1. InNi8Mg3 (R3m, rhombohedral): r2SCAN + spin-orbit coupling magnetic anisotropy energy 0.0001 meV per magnetic atom, spin magnetisation 0.18 T
2. Fe4Ni2GeSi (P-4m2): r2SCAN + spin-orbit coupling magnetic anisotropy energy 0.0008 meV per magnetic atom, spin magnetisation 1.39 T
3. GaNi6Ge (P4/mmm, tetragonal): r2SCAN + spin-orbit coupling magnetic anisotropy energy 0.00 meV per magnetic atom, spin magnetisation 0.17 T
4. GaCr4V5 (P4/mmm, tetragonal): r2SCAN + spin-orbit coupling magnetic anisotropy energy -0.016 meV per magnetic atom